Calculated properties

We ran r²SCAN+rVV10 on C11H12O2 [P-1, No. 2] and found that its electron density-of-states effective mass is 6.9 m_e, its conduction band effective density of states Nc at 300 K is 4.5e+20 cm⁻³, its CB1–CB2 separation is 0.16 eV, its mh* is 3.9 m_e, its valence band DOS mass is 5.2 m_e and its VB effective density of states at 300 K is 3e+20 cm⁻³.
When C2H7IN6 [Pna21, No. 33] is calculated with r²SCAN+rVV10, the electron density-of-states effective mass is 12 m_e, the conduction band effective density of states Nc at 300 K is 1e+21 cm⁻³, the CB1–CB2 separation is 0.00 eV, the mh* is 3.2 m_e, the valence band DOS mass is 7.1 m_e and the VB effective density of states at 300 K is 4.8e+20 cm⁻³.
We ran r²SCAN+rVV10 on C8H7CoN3OS2 [P-1, No. 2] and found that its electron density-of-states effective mass is 20 m_e, its conduction band effective density of states Nc at 300 K is 2.3e+21 cm⁻³, its energy difference from the first conduction band to the next with the same spin is 0.00 eV, its in-plane hole mass is 36 m_e, its valence band DOS mass is 11 m_e and its VB effective density of states at 300 K is 9.7e+20 cm⁻³.
We ran r²SCAN+rVV10 on CsHgPuS3 [Cmcm, No. 63] and found that its electron density-of-states effective mass is 4.9 m_e, its conduction band effective density of states Nc at 300 K is 2.7e+20 cm⁻³, its energy difference from the first conduction band to the next with the same spin is 0.07 eV, its ΔE from CBM to opposite-spin CBM is 0.29 eV, its mh* is 3.1 m_e and its valence band DOS mass is 2.3 m_e.
We ran r²SCAN+U on FeNa2O6Re [R-3, No. 148] and found that its electron density-of-states effective mass is 5.0 m_e, its conduction band effective density of states Nc at 300 K is 2.8e+20 cm⁻³, its energy difference from the first conduction band to the next with the same spin is 0.01 eV, its mh* is 3.2 m_e, its valence band DOS mass is 6.2 m_e and its VB effective density of states at 300 K is 3.8e+20 cm⁻³.
We ran DFT (r2SCAN) on KTi2V3O12 [R-3c] and found that its electron density-of-states effective mass is 6.8 m_e, its conduction band effective density of states Nc at 300 K is 4.4e+20 cm⁻³, its CB1–CB2 separation is 0.00 eV, its mh* is 2.4 m_e, its valence band DOS mass is 2.4 m_e and its VB effective density of states at 300 K is 9.2e+19 cm⁻³.
We ran DFT (r2SCAN) on UFe4P12 [Im-3] and found that its electron density-of-states effective mass is 11 m_e, its conduction band effective density of states Nc at 300 K is 9.1e+20 cm⁻³, its energy difference from the first conduction band to the next with the same spin is 0.17 eV, its ΔE from CBM to opposite-spin CBM is 0.65 eV, its mh* is 0.88 m_e and its valence band DOS mass is 0.56 m_e.
We ran DFT (r2SCAN) on Na6O5Po [I4mm, No. 107] and found that its electron density-of-states effective mass is 3.3 m_e, its conduction band effective density of states Nc at 300 K is 1.5e+20 cm⁻³, its CB1–CB2 separation is 1.11 eV, its mh* is 1.7 m_e, its valence band DOS mass is 2.5 m_e and its VB effective density of states at 300 K is 9.8e+19 cm⁻³.
When AcAs [Fm-3m, No. 225] is calculated with r²SCAN+rVV10, the electron density-of-states effective mass is 0.55 m_e, the conduction band effective density of states Nc at 300 K is 1e+19 cm⁻³, the CB1–CB2 separation is 4.02 eV, the mh* is 0.38 m_e, the valence band DOS mass is 1.0 m_e and the VB effective density of states at 300 K is 2.6e+19 cm⁻³.
We ran DFT (r2SCAN) on NpO8Rb3Ti2 [P-3m1, No. 164] and found that its electron density-of-states effective mass is 4.3 m_e, its conduction band effective density of states Nc at 300 K is 2.3e+20 cm⁻³, its energy difference from the first conduction band to the next with the same spin is 0.00 eV, its ΔE from CBM to opposite-spin CBM is 0.62 eV, its mh* is 2.9 m_e and its valence band DOS mass is 2.8 m_e.
When RbLiNpCl6 [P-31c] is calculated with r²SCAN+rVV10, the electron density-of-states effective mass is 20 m_e, the conduction band effective density of states Nc at 300 K is 2.3e+21 cm⁻³, the energy difference from the first conduction band to the next with the same spin is 0.00 eV, the ΔE from CBM to opposite-spin CBM is 0.49 eV, the valence band DOS mass is 23 m_e and the VB effective density of states at 300 K is 2.7e+21 cm⁻³.
When InSiPo [R-3m] is calculated with r²SCAN+rVV10, the electron density-of-states effective mass is 0.17 m_e, the conduction band effective density of states Nc at 300 K is 1.7e+18 cm⁻³, the CB1–CB2 separation is 0.84 eV, the mh* is 0.33 m_e, the valence band DOS mass is 0.77 m_e and the VB effective density of states at 300 K is 1.7e+19 cm⁻³.